With GAM, we obtain for Ba2FeTaO6 (space group P4/mmm) (remark: not the ground state) a unit cell volume of 141.3 Å³ and a number of atoms in the cell of 10.

Calculations on Co$_3$Ag$_3$Sb$_4$ (space group P2$_1$/m) with r2SCAN+rVV10 yield a unit cell volume (40 atoms) of 721.6 Å³.

With MACE-MPA-0 (machine-learned potential), we obtain for AlNi$_6$Cu (space group P4/mmm) a unit cell volume (Z = 1) of 89.79 Å³.

Calculations on defect chalcopyrite CdAl$_2$Te$_4$ (space group I$\bar{4}$) with LDA yield a unit cell volume of 433.7 Å³ and a number of formula units Z of 2.

Calculations on Ag$_2$CoAl (space group Fm$\bar{3}$m) with LDA (remark: doubtful) yield a unit cell volume (Z = 4) of 222.0 Å³ and a volume per atom of 13.87 Å³.

With HSE06, we obtain for K$_4$SnGeSe$_2$Te$_2$ (space group Pm) a unit cell volume of 382.7 Å³ and a number of formula units Z of 1.

Calculations on Ag$_3$ScCl$_6$ (space group R$\bar{3}$) with r2SCAN+rVV10 yield a unit cell volume (hexagonal axes) of 691.8 Å³, a number of atoms in the cell of 30 and a volume per atom of 23.06 Å³.

Calculations on tantalum diphosphide (TaP$_2$) (space group P$\bar{1}$) with r2SCAN yield a unit cell volume (Z = 2) of 95.65 Å³.

With SG4, we obtain for Sn$_5$Si$_7$ (space group Cm) a unit cell volume (24 atoms) of 645.4 Å³.

Calculations on WTi$_5$C$_6$ (space group C2/m) with SevenNet-0 (machine-learned potential) yield a unit cell volume of 244.4 Å³ and a number of atoms in the cell of 24.

With PBEsol, we obtain for Eu$_5$Pd$_2$ (space group C2/c) a unit cell volume of 825.2 Å³ and a number of atoms in the cell of 28.

Calculations on GdCu$_8$Mg$_3$AlSi$_3$Te$_4$Se$_{12}$ (space group Pm) with r2SCAN yield a unit cell volume (Z = 1) of 749.8 Å³.

With r2SCAN, we obtain for Sc$_4$Zr$_2$Cu$_8$Be$_{12}$Zn$_3$ (space group I4/mmm) a unit cell volume (58 atoms) of 723.3 Å³.

With r2SCAN, we obtain for MgCoNi (space group Cmcm) a unit cell volume of 314.6 Å³ and a number of atoms in the cell of 24.

With PBE, we obtain for Al$_5$In$_3$O$_{12}$ (space group P1) a unit cell volume of 196.8 Å³ and a number of atoms in the cell of 20.

With vdW-DF-C09, we obtain for lithium iodide (LiI) (space group P6$_3$/mmc) a unit cell volume (Z = 2) of 103.1 Å³.

Calculations on L10 titanium monoaluminide with revTPSS yield a unit cell volume (2 atoms) of 31.75 Å³.

Calculations on Zr$_2$CO (space group P4/mmm) with HISS+SOC yield a unit cell volume (4 atoms) of 49.01 Å³.

Calculations on Sr$_2$GaSi (space group C2) with r2SCAN yield a unit cell volume (8 atoms) of 235.4 Å³ and a volume per atom of 29.42 Å³.

With MACE-MPA-0 (machine-learned potential), we obtain for InAlN2 (space group I-42d) a unit cell volume of 206.4 Å³ and a number of formula units Z of 4.

Calculations on CuSnF$_6$ (space group I4/m) with PBEsol yield a unit cell volume (16 atoms) of 239.7 Å³.

Calculations on FeNbO4 (space group F222) with MACE-MPA-0 (machine-learned potential) yield a unit cell volume of 310.9 Å³ and a number of atoms in the cell of 24.

With PET-MAD-S 1.6 (machine-learned potential), we obtain for Cs$_2$ScAgF$_6$ (space group Fm$\bar{3}$m) a unit cell volume of 724.2 Å³ and a number of formula units Z of 4.

Calculations on RbBiCl$_2$F$_2$ (space group P2$_1$/m) with r2SCAN+rVV10 yield a unit cell volume (Z = 2) of 308.3 Å³.

With r2SCAN, we obtain for Ge3Pb3C2 (space group R3m) a unit cell volume (hexagonal axes) of 519.7 Å³ and a number of atoms in the cell of 24.

Calculations on Cu2ZnSnSe4 (space group I-42m) with PET-OMAD-S (machine-learned potential) yield a unit cell volume of 362.0 Å³ and a number of formula units Z of 2.

Calculations on GeWTe$_8$ (space group P422) with PBEsol yield a unit cell volume (Z = 1) of 308.5 Å³.

With PET-OMAD-S (machine-learned potential), we obtain for HfZr3O (space group Pm-3m) a unit cell volume (5 atoms) of 90.17 Å³.

Calculations on tantalum metal (Ta) (space group Im$\bar{3}$m) with SCAN yield a unit cell volume (2 atoms) of 35.04 Å³.

With r2SCAN+U, we obtain for FeTi$_2$O$_2$(PO$_4$)$_2$ (space group P2$_1$/c) a unit cell volume (Z = 2) of 350.1 Å³ and a volume per atom of 11.67 Å³.

Calculations on wurtzite CdSe (space group P63mc) with MACE-MPA-0 (machine-learned potential) yield a unit cell volume of 121.2 Å³, a number of formula units Z of 2 and a volume per atom of 30.30 Å³.

Calculations on CoCu$_5$ (space group P2/m) with PBEsol yield a unit cell volume (6 atoms) of 66.83 Å³ and a volume per atom of 11.14 Å³.